PbTe5O11 in C2/c, (100) surface by the study of adsorption in HSE06+D4 (starting from r²SCAN's structures) -> HSE06-D4 adsorption energy of OH 2.02 eV